[r2SCAN+rVV10] cubic GeTe(100) with a TiSb2(110) overlayer (remark: this method failed a lab check: work of separation): work per unit area to separate the interface into two free surfaces = 1.35 J/m^2
[r2SCAN+rVV10] InGaAs2(100) [zincblende (110)] with a CuAl2(110) overlayer (remark: this method failed a lab check: work of separation): work per unit area to separate the interface into two free surfaces = 1.14 J/m^2
[r2SCAN+rVV10] Hf(0001) on Hf-ended SrHfO3(010) (orthorhombic perovskite structure) (remark: this method failed a lab check: a work of adhesion's change between two substrates): reversible work per unit area to separate the interface into two free surfaces = 1.92 J/m^2, W_adh (upper limit 2 × metal surface energy) = 1.92 J/m^2, contact angle θ = 96.5 °
[r2SCAN+rVV10] Fd-3m LaMg2(100) on Pa-3 RuSe2(100) (remark: this method failed a lab check: work of separation): work per unit area to separate the interface into two free surfaces = 2.92 J/m^2